{"formula": "Hf5NbRu4", "sg": "P4/mmm", "xc": "PBEsol", "bulk modulus [GPa]": 193}
{"formula": "MgSc2HfO6", "sg": "R3", "xc": "r2SCAN", "largest Pockels coefficient [pm/V]": 2.86, "largest n3r [pm/V]": 24.0, "largest n3r over the permittivity along the field [pm/V]": 1.45}
{"formula": "BiSiTe3", "sg": "R-3", "case": "As at the Te position (As(Te)), in the growth that favours it most", "xc": "r2SCAN+rVV10 with HSE06 band edges", "formation energy with Fermi level at valence band top (charge 0) [eV]": 0.87, "formation energy with Fermi level at valence band top (charge -1) [eV]": 0.89}
{"formula": "rock-salt LaAs", "sg": "Fm-3m", "xc": "r2SCAN+rVV10", "states at the Fermi level [per eV per atom]": 0.020}
{"formula": "Ti10Si3Sb3", "sg": "P-62m", "xc": "r2SCAN", "mean Bader basin volume (Ti) [Å³]": 12.3, "mean Bader basin volume (Si) [Å³]": 23.4, "mean Bader basin volume (Sb) [Å³]": 26.6}
{"formula": "Pb5Zr4TiO15", "sg": "Cm", "xc": "r2SCAN with HSE06 band edges", "remark": "only lower bounds", "n type limit below conduction band [eV]": 1.29}
{"formula": "KLaFeAmO6", "sg": "F-43m", "xc": "r2SCAN+U", "nearest neighbours (Fe–O) [Å]": 1.97, "nearest neighbours (Am–O) [Å]": 2.10, "nearest neighbours (K–O) [Å]": 2.88, "nearest neighbours (La–O) [Å]": 2.88}
{"formula": "cubic perovskite LiBaH3", "case": "at 300 K", "xc": "r2SCAN", "median free path (heat carriers) [nm]": 59, "median speed (heat carriers) [km/s]": 2.5, "median lifetime (heat carriers) [ps]": 25}
{"formula": "Hf3Br2Cl4", "sg": "P3m1", "case": "-0.75% biaxial strain in the (0001) plane", "xc": "r2SCAN+D3(BJ)", "hole mass (harmonic mean over directions) [m_e]": 0.561, "energy relative to the unstrained cell [meV/atom]": 1.650, "mean in-plane stress, positive in tension [GPa]": -1.417}
{"formula": "langasite Ba3Fe3TaSi2O14", "xc": "r2SCAN+U", "volume [Å³/atom]": 14.6}
{"formula": "Li2TaVSe4", "sg": "P-6m2", "xc": "r2SCAN", "states at Fermi level with spin-orbit coupling [per eV per atom]": 0.14}
{"formula": "VO(H2PO4)2", "sg": "P4/ncc", "xc": "HSE06", "calculated band gap [eV]": 4.12}
{"formula": "TlCrGeS3", "sg": "P2_1/m", "xc": "r2SCAN", "mean electron mass [m_e]": 0.64}
{"formula": "Cs3CeAc2O6", "sg": "C2/m", "xc": "r2SCAN+U", "volume [Å³/atom]": 22.1}
{"formula": "(2 1 1) CuBTe2 surface", "sg": "I-42d", "xc": "r2SCAN+rVV10", "surface energy [J/m2]": 0.66}
{"formula": "K2PbTiTe4", "sg": "P2/m", "xc": "SevenNet-0 (machine-learned potential)", "energy of formation [eV/atom]": -0.81}